Computed values

Mo4Cr in I4/m | PET-OMat-S (machine-learned potential) | bulk modulus B_0: 240 GPa